First-principles data

[PET-OMAD-S (machine-learned potential)] Ba2AuP (space group R-3m): unit cell volume (hexagonal axes, Z = 3) = 419.0 Å³
[r²SCAN+rVV10] Cs2BrCl5 (space group P21/m): volume of the conventional unit cell = 533.6 Å³, number of formula units Z = 2
[PBEsol] CdSiF6 (space group Fm-3m): volume of the conventional unit cell (32 atoms) = 477.2 Å³
[PBEsol+D3(BJ)-ATM] Nb2Se3 (space group P21/m): cell volume (Z = 2) = 187.9 Å³, volume per atom = 18.79 Å³
[r²SCAN+rVV10] Ta2W3CN4 (space group P3m1): conventional cell volume = 104.5 Å³, number of formula units Z = 1, volume per atom = 10.45 Å³
[PW91] Ta2SiGe (space group Pmm2): unit-cell volume = 66.91 Å³, number of formula units Z = 1
[r²SCAN+rVV10] PtIrBr7 (space group R-3): unit cell volume (hexagonal axes, Z = 18) = 4374 Å³
[rev-vdW-DF2] Pb2OTe (space group P-4m2): conventional cell volume = 105.5 Å³, number of formula units Z = 1
[r2SCAN] TbTiVN4 (space group P4122): volume of the conventional unit cell = 343.8 Å³, number of formula units Z = 4, volume per atom = 12.28 Å³
[EAM (force field)] MoPt2Al (space group P4/mmm): unit-cell volume = 61.43 Å³, number of atoms in the cell = 4
[r²SCAN+U] Rb2CdFeF6 (space group Immm): volume of the conventional unit cell (Z = 2) = 316.0 Å³
[PET-MAD-S 1.6 (machine-learned potential)] ScInN2 (space group R-3m): unit cell volume (hexagonal axes, 24 atoms) = 285.5 Å³, volume per atom = 11.90 Å³